Calculated properties

At the DFT-r2SCAN level, NaH [P63/mmc] shows a calculated band gap of 4.20 eV.
At the DFT-HSE06 level, trigonal PON (phosphorus oxynitride) [No. 145] shows a calculated band gap of 7.17 eV.
At the DFT-HSE06 level, trigonal SrPa₂O₆ [No. 162] shows a calculated band gap of 5.11 eV.
According to r2SCAN+rVV10, tetragonal NaIn₂Cl₃ [No. 139] has a calculated band gap of 2.38 eV.
At the r2SCAN+D3(BJ) level, tetragonal KLiS [No. 129] shows a calculated band gap of 3.85 eV.
At the DFT-HSE06 level, rhombohedral RaAsS₃ [No. 166] shows a calculated band gap of 2.26 eV.
At the DD-r2SCANH with spin-orbit coupling level, tetragonal Cd₃SiO₅ (tricadmium silicate) [No. 129] shows a calculated band gap of 3.53 eV.
At the PW91 level, orthorhombic ordered Hf₀.₅Ti₀.₅Si₂ [No. 22] shows a calculated band gap of 0.00 eV.
At the DFT-r2SCAN level, rhombohedral K₂AgCuF₆ [No. 146] shows a calculated band gap of 1.21 eV.
When BN (F-43m) is measured, the band gap is 6.4 eV (zincblende, 300 K, indirect). According to GW (G₀W₀@PBE), BN [F-43m] has a calculated band gap of 6.05 eV.
At the DFT-r2SCAN level, Heusler Ru₂TaAl [No. 225] shows a calculated band gap of 0.00 eV.
According to DFT-PBE, Cs4Sn9 [I4mm] (no spin) has a calculated band gap of 1.12 eV.
According to DFT-r2SCAN, cubic ordered In₀.₂₅Al₀.₇₅As [No. 215] has a calculated band gap of 1.89 eV.
At the DFT-PBE level, Sr2MnO4 [I4/mmm] shows a calculated band gap of 0.62 eV.
At the DFT-HSE06 level, hexagonal CaAl₂P₂ [No. 194] shows a calculated band gap of 0.85 eV.
According to r2SCAN+rVV10, monoclinic ordered W₀.₅Mo₀.₅Se₁.₇₅Te₀.₂₅ [No. 8] (+1.5% biaxial strain in (100), no Poisson relaxation) has a calculated band gap of 0.81 eV.